{"compound": "PdTa", "space_group": "P4/nmm", "method": "EAM (force field)", "remark": "doubtful: it relaxed to a cell whose proportions differ from the given one's by over 8%", "unit cell volume (4 atoms) [Å³]": 68.57}
{"compound": "NiSc5Si2", "space_group": "Cmcm", "method": "PBE", "unit cell volume [Å³]": 620.8, "number of formula units Z": 4}
{"compound": "GaY6S4", "space_group": "Cmcm", "method": "PBEsol", "unit cell volume [Å³]": 973.3, "number of atoms in the cell": 44, "volume per atom [Å³]": 22.12}
{"compound": "NbN", "space_group": "I41md", "method": "PBE", "unit cell volume (8 atoms) [Å³]": 87.50}
{"compound": "SnSc15YSi15O56", "space_group": "P1", "method": "r2SCAN", "unit cell volume (88 atoms) [Å³]": 824.6, "volume per atom [Å³]": 9.370}
{"compound": "IrRbKCsH6", "space_group": "F-43m", "method": "B1WC", "unit cell volume (Z = 4) [Å³]": 647.6}
{"compound": "fergusonite LuNbO4", "space_group": "C2/c", "method": "HSE06", "unit cell volume (24 atoms) [Å³]": 286.4}
{"compound": "InAu3AgLa", "space_group": "R3m", "method": "r2SCAN", "unit cell volume (hexagonal axes) [Å³]": 381.6, "number of atoms in the cell": 18}